Simulation summary

CdTa2Mo (space group P4/mmm); PET-MAD-S 1.6 (machine-learned potential); conventional cell volume (4 atoms) 71.57 Å³; volume per atom 17.89 Å³
Mn₃Cu (space group Pmmn); MACE-MPA-0 (machine-learned potential); conventional cell volume 95.34 Å³; number of atoms in the cell 8
Be₂TeSe (space group P4/nmm); r2SCAN+rVV10; conventional cell volume 197.8 Å³; number of formula units Z 2; volume per atom 24.73 Å³
ordered VSi₀.₇₅Ge₀.₂₅ (space group R3); GGA-PBEsol; conventional cell volume (hexagonal axes) 316.4 Å³; number of atoms in the cell 24
Sn₂ZrSiO₆ (space group R3); rVV10; conventional cell volume (hexagonal axes, 30 atoms) 471.5 Å³
PtTeSe (space group P3m1); TM; conventional cell volume (3 atoms) 66.74 Å³; volume per atom 22.25 Å³
HfSe (space group P6₃/mmc); MACE-MPA-0 (machine-learned potential); conventional cell volume (4 atoms) 77.46 Å³
Y2ScGaN4 (space group C2/m); r2SCAN+D3(BJ); conventional cell volume (16 atoms) 199.0 Å³